When SrCuRuO$_5$ (space group C2/c) is calculated with r2SCAN+U, the Sr-4d N(E$_F$) per eV per Sr atom is 0.048, the Cu-3d N(E$_F$) per eV per Cu atom is 0.29, the Ru-4d N(E$_F$) per eV per Ru atom is 1.06 and the O-2p N(E$_F$) per eV per O atom is 0.38.
When Zn$_8$GaAl$_2$ (space group C2/m) is calculated with r²SCAN, the Zn-3d N(E$_F$) per eV per Zn atom is 0.010, the Ga-4s N(E$_F$) per eV per Ga atom is 0.075, the Ga-4p N(E$_F$) per eV per Ga atom is 0.37 and the Al-3p N(E$_F$) per eV per Al atom is 0.31.
When TaNiPd2 (space group I4/mmm) is calculated with r²SCAN, the Ta-5d N(E$_F$) per eV per Ta atom is 0.54, the Ni-3d N(E$_F$) per eV per Ni atom is 0.43 and the Pd-4d N(E$_F$) per eV per Pd atom is 0.094.
We ran r²SCAN on Ca2Au3Zn4In (space group P-4m2) and found that its Ca-3d N(E$_F$) per eV per Ca atom is 0.60, its Au-5d N(E$_F$) per eV per Au atom is 0.072, its Zn-3d N(E$_F$) per eV per Zn atom is 0.008, its In-5s N(E$_F$) per eV per In atom is 0.070 and its In-5p N(E$_F$) per eV per In atom is 0.67.
We ran r²SCAN on La$_2$Cu$_2$Si (space group C2/m) and found that its La-5d N(E$_F$) per eV per La atom is 1.02, its La-4f N(E$_F$) per eV per La atom is 0.095, its Cu-3d N(E$_F$) per eV per Cu atom is 0.086 and its Si-3p N(E$_F$) per eV per Si atom is 0.43.
We ran r²SCAN on BaPt$_2$Ge$_2$ (space group C2/c) and found that its Ba-5d N(E$_F$) per eV per Ba atom is 0.37, its Pt-5d N(E$_F$) per eV per Pt atom is 0.20, its Ge-4s N(E$_F$) per eV per Ge atom is 0.037 and its Ge-4p N(E$_F$) per eV per Ge atom is 0.32.
When V$_2$Rh$_3$Si (space group Cmmm) is calculated with r²SCAN, the V-3d N(E$_F$) per eV per V atom is 0.81, the Rh-4d N(E$_F$) per eV per Rh atom is 0.25 and the Si-3p N(E$_F$) per eV per Si atom is 0.089.
We ran r²SCAN on PtAuSb (space group C2/m) and found that its Pt-5d N(E$_F$) per eV per Pt atom is 0.32, its Au-5d N(E$_F$) per eV per Au atom is 0.10, its Sb-5s N(E$_F$) per eV per Sb atom is 0.095 and its Sb-5p N(E$_F$) per eV per Sb atom is 0.37.
We ran r²SCAN on Ni2RuPdAl4 (space group R-3m) and found that its Ni-3d N(E$_F$) per eV per Ni atom is 0.61, its Ru-4d N(E$_F$) per eV per Ru atom is 0.64, its Pd-4d N(E$_F$) per eV per Pd atom is 0.37 and its Al-3p N(E$_F$) per eV per Al atom is 0.26.
When Mg$_2$AuGa$_2$ (space group C2/m) is calculated with r²SCAN, the Au-5d N(E$_F$) per eV per Au atom is 0.058, the Ga-4s N(E$_F$) per eV per Ga atom is 0.052 and the Ga-4p N(E$_F$) per eV per Ga atom is 0.39.
When SrMg$_2$AuZn (space group I4mm) is calculated with r²SCAN, the Sr-4d N(E$_F$) per eV per Sr atom is 1.02, the Au-5d N(E$_F$) per eV per Au atom is 0.053 and the Zn-3d N(E$_F$) per eV per Zn atom is 0.006.
When VW$_5$Mo$_6$ (space group Immm) is calculated with r²SCAN, the V-3d N(E$_F$) per eV per V atom is 0.47, the W-5d N(E$_F$) per eV per W atom is 0.29 and the Mo-4d N(E$_F$) per eV per Mo atom is 0.44.